crystal & symmetry & functional & result \\
\hline
AgIn2SbTe2 & I-4m2 & r2SCAN & unit-cell volume 414.0 Å³; number of atoms in the cell 12 \\
Tb$_3$O$_4$I & Cmcm & PBE & unit-cell volume 590.7 Å³; number of formula units Z 4; volume per atom 18.46 Å³ \\
Rb$_2$(NO$_2$)Br & C2 & r2SCAN & unit-cell volume 334.1 Å³; number of atoms in the cell 12; volume per atom 27.84 Å³ \\
Li2MgCl4 & Imma & HSE06 & unit-cell volume 568.7 Å³; number of atoms in the cell 28 \\
InGaP$_2$ & Pmn2$_1$ & PBEsol & unit-cell volume (8 atoms) 180.8 Å³ \\
YIr$_3$B & Pm-3m & r2SCAN & unit-cell volume (Z = 1) 74.05 Å³ \\
ZrTiS$_2$Se$_2$ & P2/m & LDA & unit-cell volume 123.8 Å³; number of formula units Z 1; volume per atom 20.63 Å³ \\
Mo$_3$N$_2$ & R-3m & LDA & unit-cell volume (hexagonal axes, Z = 3) 163.4 Å³ \\
DyCo2SnGe & I4mm & PET-OMat-S (machine-learned potential) & unit-cell volume 176.7 Å³; number of atoms in the cell 10; volume per atom 17.67 Å³ \\
CoPd5 & P-62m & SevenNet-0 (machine-learned potential) & unit-cell volume 89.15 Å³; number of formula units Z 1; volume per atom 14.86 Å³ \\
Cs$_2$Nb$_3$TcO$_{12}$ & R3m & BEEF-vdW & unit-cell volume (hexagonal axes) 908.3 Å³; number of atoms in the cell 54 \\
cubic BAs & - & PBEsol & unit-cell volume (Z = 4) 108.8 Å³; volume per atom 13.61 Å³ \\
AlIn$_5$As$_6$ & P-31m & r2SCAN & unit-cell volume (12 atoms) 269.6 Å³ \\
Cr$_2$FeP$_3$ & Pnma & PBEsol & unit-cell volume (24 atoms) 274.1 Å³; volume per atom 11.42 Å³ \\
Sc2GeSe & R-3m & LDA & unit-cell volume (hexagonal axes, 12 atoms) 233.1 Å³; volume per atom 19.43 Å³ \\
Y$_3$Sb$_2$Te & P-3m1 & HSE06 & unit-cell volume 176.7 Å³; number of atoms in the cell 6 \\
SrThBr$_6$ & R-3 & PET-MAD-S 1.6 (machine-learned potential) & unit-cell volume (hexagonal axes, Z = 3) 910.8 Å³; volume per atom 37.95 Å³ \\
La2MgSnO6 & P21/c & r2SCAN & unit-cell volume 259.6 Å³; number of atoms in the cell 20 \\
Mn$_3$(AsO$_4$)$_2$ & C2/m & r2SCAN+U & unit-cell volume (Z = 2) 304.2 Å³ \\
LaCeH$_6$ & R-3m & PBE & unit-cell volume (hexagonal axes) 249.7 Å³; number of formula units Z 3 \\
InIrLi$_2$ & I4/mmm & PBEsol & unit-cell volume (8 atoms) 120.2 Å³; volume per atom 15.03 Å³ \\
Nb2CoRuAl & C2/c & r2SCAN & unit-cell volume 306.5 Å³; number of atoms in the cell 20 \\
PtPdNi$_2$ & R3m & EAM (force field) & unit-cell volume (hexagonal axes) 155.9 Å³; number of atoms in the cell 12 \\
Pb$_4$SnS$_3$Te$_2$ & Imm2 & HSE06 & unit-cell volume 595.9 Å³; number of formula units Z 2 \\